Computed values

## Tb3P2S in Immm
anisotropic Eliashberg theory in r2SCAN results
anisotropic Migdal–Eliashberg critical temperature Tc (r²SCAN, SOC-corrected where applicable): 0.0 K

## RbMnN2 in Fd-3m
anisotropic Eliashberg theory in r2SCAN results
anisotropic Migdal–Eliashberg critical temperature Tc (r²SCAN, SOC-corrected where applicable): 15.0 K

## B2 LaIn
anisotropic Eliashberg theory in r2SCAN results
anisotropic Migdal–Eliashberg critical temperature Tc (r²SCAN, SOC-corrected where applicable): 0.0 K

## NiAlSi in P42/mmc, spin-orbit: if heavy
anisotropic Eliashberg theory in r2SCAN results
anisotropic Migdal–Eliashberg critical temperature Tc (r²SCAN, SOC-corrected where applicable): 0.0 K

## Zr8N9 in P-31m, spin-orbit: if heavy
anisotropic Eliashberg theory in r2SCAN results
anisotropic Migdal–Eliashberg critical temperature Tc (r²SCAN, SOC-corrected where applicable): 6.6 K

## FeCo3Si8 in Pm-3m, spin-orbit: if heavy
anisotropic Eliashberg theory in r2SCAN results
anisotropic Migdal–Eliashberg critical temperature Tc (r²SCAN, SOC-corrected where applicable): 5.8 K

## Sc3Ni2Al4 in P-6
anisotropic Eliashberg theory in r2SCAN results
anisotropic Migdal–Eliashberg critical temperature Tc (r²SCAN, SOC-corrected where applicable): 0.2 K